compound  space group  method  E_onset (direct absorption, α = 1/μm) [eV]  computed absorption onset relative to the band gap [eV]  E_onset (direct absorption, α = 10/μm) [eV]  α_direct at λ = 589 nm [per μm]  ideal PCE at 0.5 μm absorber thickness (direct transitions only) [%]
hexagonal perovskite Ba5Nb4O15  -  r2SCAN shifted to the HSE06 gap  4.56  0.41  4.78  0.00  0.0
C16H13FN2O2  P-1, #2  r2SCAN+rVV10 shifted to the HSE06 gap  3.57  0.10  4.44  0.00  1.0
Na2H2P2O6·6H2O  C2/c, #15  r2SCAN+rVV10 shifted to the HSE06 gap  7.18  0.35  7.83  0.00  0.0
C13H11BrO5  P-1, #2  r2SCAN+rVV10 shifted to the HSE06 gap  3.37  0.06  3.41  0.00  1.6
C5H10  P21/c, #14  r2SCAN+rVV10 shifted to the HSE06 gap  8.65  0.46  9.05  0.00  0.0
Cs2K2TeO5  P42/mnm  r2SCAN shifted to the HSE06 gap  4.80  0.85  5.51  0.00  0.0
C4H4O4N2  P21/c, #14  r2SCAN+rVV10 shifted to the HSE06 gap  2.84  0.00  2.88  0.00  6.6
Cs2SiOSe2  C2/m, #12  r2SCAN+rVV10 shifted to the HSE06 gap  4.16  0.28  4.52  0.00  0.0